Simulation summary

amorphous Al49Si41Sc10 oxide / HSE06 (remark: a learned potential made the glass) / computed bandgap energy with band tails included 5.471 eV
orthorhombic Br₃F (space group Cmc2₁) / rev-vdW-DF2 / formation energy -0.55 eV per atom
monoclinic Au₆GaAl₂ (space group C2/c) / r2SCAN / 5d orbital population per Au atom (occupied states) 9.6 / occupied Au 5d band center relative to the Fermi level -5.01 eV / 4s orbital population per Ga atom (occupied states) 1.4 / occupied Ga 4s band center relative to the Fermi level -6.55 eV / 4p orbital population per Ga atom (occupied states) 2.3 / occupied Ga 4p band center relative to the Fermi level -4.15 eV
cubic NbVCrFe (space group F-43m) / r2SCAN / avg. Bader charge (Nb) 0.49 e / avg. Bader charge (V) 0.66 e / avg. Bader charge (Cr) -0.36 e / avg. Bader charge (Fe) -0.79 e
rhombohedral Pd₂NiSn₄ (space group R-3m), antimony incorporated on the tin sublattice (Sb_Sn) (7-fold site), substituted fraction x = 1/16 / HSE06 / density of states N(E) averaged over approximately EF ± 0.4 eV 0.304 states/eV per atom
BaSr2GaO4F (space group I4/mcm), F vacancy / DD-RSH-CAM / E(1+/0) - E_VBM 4.72 eV / E_CBM - E(1+/0) 2.71 eV / E(0/1-) - E_VBM 6.17 eV / E_CBM - E(0/1-) 1.25 eV
moskvinite-(Y) (KNa₂YSi₆O₁₅), fluorine incorporated on the oxygen sublattice (F_O), 16j site at (0.19, 0.09, 0.08) / DD-RSH-CAM / E(1+/1-) - E_VBM 7.45 eV / E_CBM - E(1+/1-) 2.14 eV
PdCu₃–ZnO (10-10) interface / r2SCAN with HSE06 band edges (remark: this method failed its lab check) / barrier height ΦBn 0.51 eV / barrier height ΦBp 1.99 eV
MgLuAg2 (space group P4/mmm) / r2SCAN / bulk modulus 72 GPa
cubic Cd₆GeO₈ (space group Fm-3m) / r2SCAN / computed Eg 0.53 eV
monoclinic Mn₂Pd₃Au₄ (space group C2/m) / r2SCAN / plasma energy ħω_p 4.35 eV / Fermi velocity vF (rms) 6.35 ×10⁵ m/s / product of resistivity and mean free path 17.4 ×10⁻¹⁶ Ω m² / smallest principal plasma frequency 3.93 eV / max. plasma freq. 4.64 eV / ρλ product along the best axis 15.5 ×10⁻¹⁶ Ω m²
β-Si₃N₄, manganese incorporated on the silicon sublattice (Mn_Si) / r2SCAN, against HSE06's band edges / donor energy level below the bottom of the conduction band 4.62 eV / acceptor energy level EA measured from the top of the valence band 2.04 eV / deepest defect energy level (above the VBM or below the CBM, whichever is closer) 2.49 eV / peak emission energy Eem of the defect 2.55 eV / defect capture barrier Eb (classical) 2.23 eV